Simulation summary

| Formula | Space group | Case | Functional | Remark | Result |
|---|---|---|---|---|---|
| CaB2GeO6 | R-3 | - | MACE-MPA-0 (machine-learned potential) | - | lowest optical phonon at the zone centre (negative if imaginary) 171.0 cm⁻¹ |
| PtAuGa2 | P-3m1 | Cu replacing Au, sublattice concentration 1/9 | r2SCAN | - | substitution energy 0.50 eV |
| Lu4Sc2IrO12 | P1 | - | HSE06 | - | magnetic moment 0.16 μB per atom |
| K2Cu2ThSe4 | C2/m | - | r2SCAN+rVV10 | - | field gradient Vzz (K) -0.66 ×10²¹ V/m²; field gradient's asymmetry (K) 0.31; quadrupole coupling size (K) 0.962 MHz; highest NQR line (K) 0.488 MHz; field gradient Vzz (Cu) 1.49 ×10²¹ V/m²; field gradient's asymmetry (Cu) 0.45 |
| trigonal Sc2C (10-10) on top of M'-GdTaO4 (001) | - | - | r2SCAN+rVV10 | this method failed a lab check: work of separation | work of separation 1.53 J/m² |
| Y4Bi2PSe | P2/m | - | r2SCAN+rVV10 | - | volume 26.9 Å³ per atom |
| RhPtNi2Cu4 | Fmm2 | - | AM05 | doubtful: it includes the strain energy of another functional's geometry | energy of mixing from PtNiCu2 and RhNiCu2 in the Pmm2 structure 0.815 meV/atom |
| ordered Hf0.5Zr0.5O2 | Pc | Ti–La defect pair (Ti_Hf–La_Hf), compositionally ordered alloy | PBE0 | the host may rearrange around La_Hf–Ti_Hf(+2); the host may rearrange around La_Hf(+1) | binding energy (positive if they attract) (La_Hf(+1) + Ti_Hf(+1) → La_Hf–Ti_Hf(+2)) 0.32 eV |
| Cu2(AsO4)Cl | P21/m | - | r2SCAN shifted to the HSE06 gap | - | onset of direct absorption at 1 per μm 3.66 eV; theoretical onset above band gap 0.48 eV; onset of direct absorption at 10 per μm 3.79 eV; direct absorption at 589 nm 0.00 per μm; efficiency of an ideal solar cell 0.5 μm thick by direct absorption 1.2 % |
| Al (111) on NbC (110) | - | - | r2SCAN+rVV10 | - | spacing 1.90 Å |
| Rb3Np2O5F2 | I4/mmm | - | r2SCAN | - | electron effective mass 5.30 electron masses |
| LaZnO2 | P-3m1 | - | r2SCAN | - | magnetic moment 0.00 μB per atom |
| CaMg2Cd3 | P4/mmm | - | optPBE-vdW | - | lowest optical phonon at the zone centre (negative if imaginary) 57.91 cm⁻¹ |
| Sr3Sn2As4 | C2/c | - | r2SCAN+rVV10 | - | formation energy -0.88 eV per atom |
| amorphous 70HfO2–18BaO–12TiO2 (mol%) | - | - | r2SCAN+rVV10 | a learned potential made the glass; this method failed its lab check; its conductivities tend to be low | Allen-Feldman thermal conductivity at 300 K 0.682 W/(m K); thermal diffusivity at 300 K 0.296 mm²/s |
| In2NiFeF7 | Imm2 | - | PBE+U | - | lattice constant a 7.693 Å; lattice constant b 10.66 Å; lattice constant c 8.418 Å |